Computed values

LaCd2SbO6 (R-3) was studied in r2SCAN, where its me* equals 0.38 m0.
NaCl-type SrO (-1% isotropic strain within the (111) plane) was studied in PBEsol, where its me* equals 0.49 m0. In experiments on unstrained SrO (Fm-3m), the electron mass is 0.77 m_e (polaron, Hall mobility).
PbTiO3 (P4mm) (at 12 GPa) was studied in PBEsol (remark: doubtful), where its me* equals 0.65 m0.
Within PW91, cubic InP (F4̄3m, cubic) is found to have a me* of 0.04 m0. Experiment gives it an electron mass of 0.079 m_e (interband magnetooptic transitions).
Within r2SCAN, Li₂BiSeBr₃ (R3m, rhombohedral) is found to have a me* of 0.38 m0.
Within r2SCAN, Y₂Se₃Br (C2/m, monoclinic) is found to have a me* of 0.58 m0.
3C-SiC (F-43m) (-1.2% uniaxial strain along [110]) was studied in MS2, where its me* equals 0.29 m0. In experiments on unstrained SiC (zincblende, F-43m), the electron mass is 0.31 m_e.
Within PBEsol, HfSnGeSiO₈ (Cmm2, orthorhombic) ((1+1) SL) is found to have a me* of 0.33 m0.
TlCrSnS4 (Pm) was studied in r2SCAN+rVV10, where its me* equals 0.62 m0.
half-Heusler ScPtSb (F4̄3m, cubic) was studied in r2SCAN, where its me* equals 1.07 m0.
Within WC, hexagonal Li₃P is found to have a me* of 0.29 m0.
Within optB88-vdW, HfSiC₂ (P3m1, trigonal) (-1.6% isotropic strain within the (0001) plane) is found to have a me* of 0.39 m0.
Within PBEsol, ordered Mg₀.₅Zn₀.₅Se (R3m, rhombohedral) is found to have a me* of 0.13 m0.
NaInO₂ (R3̄m, rhombohedral) (-2.25% strain applied along the [0001] axis) was studied in PBEsol, where its me* equals 0.27 m0.
Within PBEsol, InAlO3 (R3c) (on the lattice of ScAlO3) is found to have a me* of 0.30 m0.
WTeO6 (P4mm) was studied in revTPSS, where its me* equals 0.31 m0.
Within optB86b-vdW, zinc-blende SiGe (F-43m) is found to have a me* of 0.27 m0.
ZnO (F4̄3m, cubic) (+1% isotropic strain within the (001) plane) was studied in PBEsol, where its me* equals 0.12 m0. In experiments on unstrained ZnO (P63mc), the electron mass is 0.24 m_e (298 K).
AlBNP (P3m1, trigonal) (-0.5% strain applied along the [112̄0] axis) was studied in PBEsol, where its me* equals 0.42 m0.
Within r2SCAN, CaS (Fm3̄m, cubic) (at the lattice parameters of SrS) is found to have a me* of 0.50 m0.
β-cristobalite SiO₂ (I4̄2d, tetragonal) (at 4 GPa) was studied in PBE+D3, where its me* equals 0.52 m0. When SiO2 (amorphous) is measured, the electron mass is 0.5 m_e (film, tunnelling effective mass, thermally grown thin oxide, Fowler-Nordheim tunnelling).
KCd₄SbP₂ (R3̄m, rhombohedral) was studied in r2SCAN+rVV10, where its me* equals 0.11 m0.
Sr₂ZnN₂ (I4/mmm, tetragonal) (at the lattice parameters of Ca₂ZnN₂) was studied in PBE (remark: doubtful), where its me* equals 0.73 m0.
perovskite KMgF₃ (at 3 GPa) was studied in PBEsol+D3(BJ), where its me* equals 0.51 m0.